According to r2SCAN+U+rVV10, (H$_{3}$O)Cr(H$_{5}$O$_{2}$)F$_{5}$·2H$_{2}$O [No. 7] has an E$_{hull}$ of 3 meV/atom and a ρ of 2.07 g/cc.

According to r2SCAN+rVV10 with HSE06 band edges, the point defect Cd$_\text{Mg}$ in ordered Mg$_{0.125}$Cd$_{0.875}$Te [No. 216] (in the growth that favours it most) has an E$_{form}$ at the VBM (q = 0) of -0.01 eV.